First-principles data

BaNi₂F₆ (No. 162)
functional: r2SCAN+U
remark: without LO-TO splitting
ω_max(Γ): 459 cm⁻¹

Sc₃PbC (No. 221)
functional: r²SCAN
DOS at the Fermi level (SOC included): 0.51 per eV per atom